ZrNbRu2 in P4/mmm / DFT (r2SCAN) / density of states at the Fermi energy: 0.73 per eV per atom
La3GaP4 in P2_1/m / r²SCAN+rVV10 / formation enthalpy: -1.45 eV/atom
Sr2Cr3O8 in P-1, (001) surface, ending in Sr over 4 O / r²SCAN+U / m_loc of the uppermost Cr sites: 1.74 μB
R-3m RbNdO2(10-14) on P-4m2 Ga2AsP(112) [zincblende (110)] / r²SCAN+rVV10 / work per unit area to separate the interface into two free surfaces: 0.60 J m-2 / smallest cross-interface atomic separation: 1.84 angstrom / potential step due to the interface dipole: -2.14 eV
YbRh3B2 in P6/mmm / DFT (r2SCAN) / magnetic moment per atom: 0.00 μB per atom
Rb2ScIO6 in R-3m / DFT (r2SCAN) / effective mass of holes in the a–b plane: 3.9 m_0 / hole effective mass along the c axis: 47 m_0
protoenstatite (magnesium metasilicate) / DFT (r2SCAN) / bulk modulus B0: 116 GPa; vs measured: bulk modulus = 112 GPa (protoenstatite)
RbTlAu2Se2 in Amm2 / r²SCAN+rVV10 / E(VB) − E(VB−1): 1.06 eV
kesterite CZTS / r²SCAN + SOC (remark: The undoped crystal's own electrons and holes change the coefficient by 10 μV/K or more up to 10¹⁸ per cm³ at 600 K and up to 10¹⁹ at 900 K, and the second set's often at heavier doping and lower temperature too. Those values, of which some even have their sign reversed, hang on the gap, and on giving electrons and holes the same relaxation time. r2SCAN usually makes a gap too narrow. HSE06 gives these bands a gap of 1.32 eV) / a-axis electrical conductivity per relaxation time σ/τ of the undoped material at 300 K: 0.00015 ×10¹⁸ per Ω m s / a-axis electrical conductivity per relaxation time σ/τ of the undoped material at 600 K: 0.047 ×10¹⁸ per Ω m s / a-axis electrical conductivity per relaxation time σ/τ of the undoped material at 900 K: 0.39 ×10¹⁸ per Ω m s / intrinsic c-axis conductivity per unit relaxation time (σc/τ) at T = 300 K: 0.00016 ×10¹⁸ per Ω m s / intrinsic c-axis conductivity per unit relaxation time (σc/τ) at T = 600 K: 0.047 ×10¹⁸ per Ω m s / intrinsic c-axis conductivity per unit relaxation time (σc/τ) at T = 900 K: 0.38 ×10¹⁸ per Ω m s
AgCuAl2S4 in I-42m, F at the S position, under the most favorable growth conditions for the defect / r²SCAN with HSE06 band edges / formation energy at the VBM for charge state +1: 0.76 eV / formation energy at the VBM for charge state 0: 2.67 eV / formation energy at the VBM for charge state -1: 3.74 eV / formation energy at the VBM for charge state -2: 7.18 eV
PtS6Cl2 in P-1 / r²SCAN+rVV10 shifted to the HSE06 gap / computed onset energy in excess of the band gap Eg: 0.42 eV / direct absorption onset at α = 10 μm⁻¹: 3.59 eV / absorption coefficient at 589 nm from direct transitions: 0.00 per μm / ideal solar cell efficiency η (thickness L = 0.5 μm, direct absorption): 4.7 %
HgZnSe2 in P-4m2, for T = 300 K / r²SCAN+rVV10 / κph: 1.5 W/mK / lattice thermal conductivity without isotope scattering: 1.5 W/mK / lattice thermal conductivity at a crystallite size of 100 nm: 1.2 W/mK / phonon thermal diffusivity: 0.93 mm²/s / constant-volume heat capacity: 1.56 MJ/(m³ K) / heat-capacity-weighted mean anharmonic linewidth relative to frequency (%): 5.2
PrIrP in I41md / DFT (r2SCAN) / ρλ product along the least favorable axis: 22.7 ×10⁻¹⁶ Ω m²
Cu2HgSnTeSe3 in Cm / r²SCAN+rVV10 / wavelength at the reflectance minimum: 440 nm / reflectance R(λ_dip): 29 %
Hf3Rh2C2 in P-3m1, (0001)-oriented surface / DFT (r2SCAN) / surface energy γ: 1.25 J m-2
tetragonal AlInAs2(100) [zincblende (110)] on hexagonal InGaO3(11-20) / r²SCAN+rVV10 / work per unit area to separate the interface into two free surfaces: 1.62 J m-2 / smallest cross-interface atomic separation: 1.72 angstrom / potential step due to the interface dipole: 1.06 eV
CrFe2Pt in I4/mmm / DFT (r2SCAN) / density of states at the Fermi energy: 0.52 per eV per atom
Ti2ZnGe in I4/mmm / MACE-MPA-0 (machine-learned potential) / average volume per atom: 15.3 Å³/atom
Li4InAsO6 in C2, interstitial H / r²SCAN with HSE06 band edges / (1+/1-) transition level above the valence band: 3.68 eV / (1+/1-) transition level below the conduction band: 1.21 eV
orthorhombic antimony selenide in Pnma, B at the Sb position, 4c position, (x, y, z) = (0.03, 0.25, 0.17), growth chemical potentials minimizing the defect's E_form / r²SCAN+rVV10 with HSE06 band edges (remark: further charges may be stable) / defect formation enthalpy with the Fermi energy at midgap: 0.90 eV
CsUO3F in P2_1/m / r²SCAN shifted to the HSE06 gap + SOC / static index of refraction (electronic only): 1.83 / optical dielectric constant: 3.34 / optical constant n at 589 nm: 1.88 / zero-frequency electronic birefringence Δn(0): 0.119 / optical birefringence at 589 nm: 0.116 / V-number: 21
Rb3TiSe3 in C2/m / r²SCAN+rVV10 / convex hull distance ΔE_hull: 9 meV/atom / E_coh: 3.63 eV/atom / ρ_calc: 3.75 g cm⁻³
NaThON in R-3m / DFT (r2SCAN) / density of states effective mass for electrons: 0.51 m_0 / conduction band effective density of states Nc at 300 K: 9.2e+18 cm⁻³ / energy separation between the two lowest conduction bands: 1.21 eV / mh: 1.2 m_0 / hole density-of-states effective mass: 3.8 m_0 / effective density of states in the valence band at 300 K: 1.9e+20 cm⁻³
CdZn4S5 in P3m1, F on S's site, site 1b at 1/3 2/3 0.18 / hybrid DFT (HSE06) / (1+/1-) transition level above the valence band: 1.51 eV / (1+/1-) transition level below the conduction band: 1.05 eV